Compound	Space group	Method	Result
TlAlS2	I4/mcm	r²SCAN	unit cell volume 381.8 Å³; number of formula units Z 4; volume per atom 23.86 Å³
Ba2B6O9(OH)4	P21	revPBE	unit cell volume 538.0 Å³; number of atoms in the cell 50
yttrium monoaluminate	R-3	PET-OMat-S (machine-learned potential)	unit cell volume (hexagonal axes) 345.2 Å³; number of atoms in the cell 30
Ti2Ta2Ru2Co3Ni3	P1	PBEsol	unit cell volume (12 atoms) 154.2 Å³; volume per atom 12.85 Å³
In5GaN6	P31m	PET-MAD-S 1.6+D3(BJ) (machine-learned potential)	unit cell volume 175.7 Å³; number of formula units Z 1; volume per atom 14.64 Å³
TiNb5Sb2	P-4m2	HSEsol	unit cell volume (Z = 1) 141.2 Å³
wurtzite zinc(II) oxide	P63mc	PBEsol	unit cell volume (Z = 2) 47.11 Å³
rhombohedral perovskite lanthanum aluminum oxide	-	LDA	unit cell volume (hexagonal axes, Z = 6) 316.3 Å³; volume per atom 10.54 Å³
ScTaO4	Cmc21	PET-OMat-S (machine-learned potential)	unit cell volume 313.2 Å³; number of formula units Z 4; volume per atom 13.05 Å³
Cd2AlBiO6	R3	r²SCAN	unit cell volume (hexagonal axes) 351.4 Å³; number of formula units Z 3
NaAu2	Fd-3m	LDA	unit cell volume 460.6 Å³; number of atoms in the cell 24
lithium sulphide	Fm-3m	PET-OMat-S (machine-learned potential)	unit cell volume (Z = 4) 184.9 Å³